{"compound": "CoTe", "space_group": "P63/mmc", "method": "DFT-PBEsol", "absolute entropy at 298.15 K [J/(mol K)]": 71.18}
{"compound": "TaAl", "space_group": "P-6m2", "method": "DFT-PBEsol", "absolute entropy at 298.15 K [J/(mol K)]": 60.62}
{"compound": "CaIn2As2", "space_group": "R-3m", "method": "PET-OMAD-S (machine-learned potential)", "absolute entropy at 298.15 K [J/(mol K)]": 195.85}
{"compound": "WGe2", "space_group": "I4/mmm", "method": "DFT-r2SCAN", "absolute entropy at 298.15 K [J/(mol K)]": 93.03}
{"compound": "alpha-B", "system": "at 10 GPa", "method": "PET-OMAD-S (machine-learned potential)", "absolute entropy at 298.15 K [J/(mol K)]": 4.904, "lab value": "B (phase not stated) at ambient pressure: standard entropy = 1.403 cal/(mol K) (298 K, crystalline boron)"}
{"compound": "Co2AlSi2", "space_group": "P-3m1", "method": "DFT-PBEsol", "absolute entropy at 298.15 K [J/(mol K)]": 107.25}
{"compound": "NiAs-type IrSn", "space_group": "P63/mmc", "method": "PET-OMAD-S (machine-learned potential)", "absolute entropy at 298.15 K [J/(mol K)]": 78.94}
{"compound": "CrAl5", "space_group": "P6322", "method": "PET-OMAD-S (machine-learned potential)", "absolute entropy at 298.15 K [J/(mol K)]": 136.98}
{"compound": "Ba2OTe", "space_group": "P4/nmm", "method": "PET-OMAD-S (machine-learned potential)", "absolute entropy at 298.15 K [J/(mol K)]": 171.04}
{"compound": "MgZrGa2", "space_group": "P4/mmm", "method": "DFT-r2SCAN", "absolute entropy at 298.15 K [J/(mol K)]": 126.76}
{"compound": "Sr2CdO3", "space_group": "P-3m1", "method": "PET-OMAD-S (machine-learned potential)", "absolute entropy at 298.15 K [J/(mol K)]": 166.32}
{"compound": "BaMg2P2", "space_group": "I4/mmm", "method": "DFT-PBEsol", "absolute entropy at 298.15 K [J/(mol K)]": 152.90}